Simulation summary

According to r2SCAN+U+rVV10, Cs₃CrBr₆ (P2₁/c) has an avg. Bader vol. (Cs) of 39.7 Å^3, an avg. Bader vol. (Cr) of 10.2 Å^3 and an avg. Bader vol. (Br) of 40.8 Å^3.
At the r2SCAN+U level, PaGeMoO6 (P-31c) shows an avg. Bader vol. (Pa) of 15.6 Å^3, an avg. Bader vol. (Ge) of 6.2 Å^3, an avg. Bader vol. (Mo) of 13.1 Å^3 and an avg. Bader vol. (O) of 12.2 Å^3.
According to r2SCAN+U, Sc₃TiO₆ (P-1) has an avg. Bader vol. (Sc) of 8.7 Å^3, an avg. Bader vol. (Ti) of 8.1 Å^3 and an avg. Bader vol. (O) of 13.8 Å^3.
According to r2SCAN+rVV10, Fr6At2Br3 (C2/m) has an avg. Bader vol. (Fr) of 53.9 Å^3, an avg. Bader vol. (At) of 70.8 Å^3 and an avg. Bader vol. (Br) of 50.3 Å^3.
At the DFT (r2SCAN) level, MgAl₃ (P6₃/mmc) shows an avg. Bader vol. (Mg) of 6.0 Å^3 and an avg. Bader vol. (Al) of 21.1 Å^3.
At the DFT (r2SCAN) level, gray tin (Sn) shows an avg. Bader vol. (Sn) of 35.4 Å^3.
At the r2SCAN+rVV10 level, La2Ge2Bi (P4/mbm) shows an avg. Bader vol. (La) of 24.0 Å^3, an avg. Bader vol. (Ge) of 26.3 Å^3 and an avg. Bader vol. (Bi) of 34.8 Å^3.
According to DFT (r2SCAN), PrTmS₃ (P2₁/m) has an avg. Bader vol. (Pr) of 19.2 Å^3, an avg. Bader vol. (Tm) of 14.4 Å^3 and an avg. Bader vol. (S) of 27.1 Å^3.
According to r2SCAN+rVV10, ordered Mg₀.₅Zn₀.₅Te (Pnma) has an avg. Bader vol. (Mg) of 7.8 Å^3, an avg. Bader vol. (Zn) of 17.4 Å^3 and an avg. Bader vol. (Te) of 52.9 Å^3.
At the r2SCAN+rVV10 level, La₄SiBiSe₂ (P2/m) shows an avg. Bader vol. (La) of 24.1 Å^3, an avg. Bader vol. (Si) of 37.6 Å^3, an avg. Bader vol. (Bi) of 43.0 Å^3 and an avg. Bader vol. (Se) of 35.2 Å^3.
At the DFT (r2SCAN) level, PbPaF6 (Fm-3m) shows an avg. Bader vol. (Pb) of 22.9 Å^3, an avg. Bader vol. (Pa) of 18.4 Å^3 and an avg. Bader vol. (F) of 18.4 Å^3.
According to r2SCAN+U, Tl₂ZnNp₃O₁₂ (P-1) has an avg. Bader vol. (Tl) of 35.6 Å^3, an avg. Bader vol. (Zn) of 8.5 Å^3, an avg. Bader vol. (Np) of 13.8 Å^3 and an avg. Bader vol. (O) of 15.7 Å^3.
At the DFT (r2SCAN) level, Y₁₂Co₅Te (Immm) shows an avg. Bader vol. (Y) of 21.0 Å^3, an avg. Bader vol. (Co) of 28.6 Å^3 and an avg. Bader vol. (Te) of 45.1 Å^3.
According to DFT (r2SCAN), Dy (R-3m) has an avg. Bader vol. (Dy) of 31.9 Å^3.
According to DFT (r2SCAN), VNi₂Pt (I-4m2) has an avg. Bader vol. (V) of 9.0 Å^3, an avg. Bader vol. (Ni) of 11.1 Å^3 and an avg. Bader vol. (Pt) of 17.6 Å^3.
At the DFT (r2SCAN) level, Ag₇Nb(SO₄)₆ (R-3) shows an avg. Bader vol. (Ag) of 19.9 Å^3, an avg. Bader vol. (Nb) of 8.9 Å^3, an avg. Bader vol. (S) of 3.6 Å^3 and an avg. Bader vol. (O) of 14.5 Å^3.
According to DFT (r2SCAN), MgPd₆P (R-3) has an avg. Bader vol. (Mg) of 5.9 Å^3, an avg. Bader vol. (Pd) of 17.9 Å^3 and an avg. Bader vol. (P) of 10.6 Å^3.
At the DFT (r2SCAN) level, SrPd₆As₄ (P-6m2) shows an avg. Bader vol. (Sr) of 17.1 Å^3, an avg. Bader vol. (Pd) of 17.1 Å^3 and an avg. Bader vol. (As) of 17.6 Å^3.
According to DFT (r2SCAN), ScCoGa₅ (P4/mmm) has an avg. Bader vol. (Sc) of 11.0 Å^3, an avg. Bader vol. (Co) of 13.6 Å^3 and an avg. Bader vol. (Ga) of 17.1 Å^3.
At the DFT (r2SCAN) level, CoGaGe2 (Cmcm) shows an avg. Bader vol. (Co) of 12.7 Å^3, an avg. Bader vol. (Ga) of 14.6 Å^3 and an avg. Bader vol. (Ge) of 16.1 Å^3.
At the DFT (r2SCAN) level, KPt₂Pb₂ (C2/m) shows an avg. Bader vol. (K) of 21.3 Å^3, an avg. Bader vol. (Pt) of 27.0 Å^3 and an avg. Bader vol. (Pb) of 29.8 Å^3.
According to r2SCAN+U, Ba₂LaNpO₆ (P2₁/c) has an avg. Bader vol. (Ba) of 24.4 Å^3, an avg. Bader vol. (La) of 18.3 Å^3, an avg. Bader vol. (Np) of 14.9 Å^3 and an avg. Bader vol. (O) of 15.5 Å^3.
According to DFT (r2SCAN), SrZn (Cmcm) has an avg. Bader vol. (Sr) of 24.8 Å^3 and an avg. Bader vol. (Zn) of 37.8 Å^3.
According to r2SCAN+U, Co₂In₂O₇ (I4₁/amd) has an avg. Bader vol. (Co) of 6.7 Å^3, an avg. Bader vol. (In) of 11.2 Å^3 and an avg. Bader vol. (O) of 10.8 Å^3.
According to DFT (r2SCAN), Li₂TlRhF₆ (C2/c) has an avg. Bader vol. (Li) of 3.1 Å^3, an avg. Bader vol. (Tl) of 29.1 Å^3, an avg. Bader vol. (Rh) of 12.1 Å^3 and an avg. Bader vol. (F) of 14.4 Å^3.
At the DFT (r2SCAN) level, RbK2PdF5 (P4/mbm) shows an avg. Bader vol. (Rb) of 26.0 Å^3, an avg. Bader vol. (K) of 18.0 Å^3, an avg. Bader vol. (Pd) of 19.5 Å^3 and an avg. Bader vol. (F) of 15.5 Å^3.
At the r2SCAN+rVV10 level, LaYTe₂ (R-3m) shows an avg. Bader vol. (La) of 24.9 Å^3, an avg. Bader vol. (Y) of 17.2 Å^3 and an avg. Bader vol. (Te) of 41.4 Å^3.
At the DFT (r2SCAN) level, TiZn₁₂ (I4/mmm) shows an avg. Bader vol. (Ti) of 13.6 Å^3 and an avg. Bader vol. (Zn) of 14.4 Å^3.
At the r2SCAN+U level, Co3(PO4)2·H2O (P21/c) shows an avg. Bader vol. (Co) of 10.8 Å^3, an avg. Bader vol. (H) of 1.6 Å^3, an avg. Bader vol. (P) of 2.8 Å^3 and an avg. Bader vol. (O) of 15.2 Å^3.
According to DFT (r2SCAN), Sc3Rh2Si4 (C2/m) has an avg. Bader vol. (Sc) of 11.0 Å^3, an avg. Bader vol. (Rh) of 20.7 Å^3 and an avg. Bader vol. (Si) of 18.3 Å^3.
According to DFT (r2SCAN), TiCo₄Al₃ (I4/mmm) has an avg. Bader vol. (Ti) of 8.9 Å^3, an avg. Bader vol. (Co) of 17.3 Å^3 and an avg. Bader vol. (Al) of 5.6 Å^3.
According to DFT (r2SCAN), MgPt₂Al (Fm-3m) has an avg. Bader vol. (Mg) of 4.8 Å^3, an avg. Bader vol. (Pt) of 24.5 Å^3 and an avg. Bader vol. (Al) of 5.6 Å^3.